DFT (r2SCAN) run on Mn₃Fe₃Ge₂ in P6̄m2 finished: spontaneous magnetization = 1.19 T, spin polarization ratio at the Fermi level = -27 %
DFT (r2SCAN) run on Ca₃Si₂P₄ in P2₁/c finished: one-dimensional rms displacement of Ca atoms at 0 K = 0.052 angstrom, one-dimensional rms displacement of Si atoms at 0 K = 0.048 angstrom, one-dimensional rms displacement of P atoms at 0 K = 0.050 angstrom
DFT (r2SCAN) run on Mg₃Ag₃Ga₂ in P6̄2m finished: shortest Ag–Ga distance = 2.76 angstrom, shortest Mg–Ga distance = 2.78 angstrom
r²SCAN+rVV10 with HSE06 band edges run on C16H8F4N2S2 in P21/c, O on F's site, site 4e at 0.17 0.05 0.11, in equilibrium with the phases into which the crystal would decompose finished: formation energy (EF = Eg/2) = 0.73 eV
DFT (r2SCAN) run on KEuIrH6 in F-43m finished: average volume per atom = 12.6 A^3/atom
hybrid DFT (HSE06) run on Ni₂Fe₃Sb(PO₄)₆ in R3 finished: maximum absolute local magnetic moment on Fe (atomic-sphere integration) = 4.07 μB, maximum absolute local magnetic moment on Ni (atomic-sphere integration) = 1.77 μB
hybrid DFT (HSE06) run on Mo₂SiGe in Cmmm finished: density of states within about 0.2 eV of the Fermi energy = 0.661 states/eV per atom, ⟨vF⟩ = 6.470 10⁵ m/s
r²SCAN+rVV10 run on BaPt₂Bi₂ in P2₁/m finished: shortest Pt–Bi distance = 2.77 angstrom, shortest Ba–Pt distance = 3.24 angstrom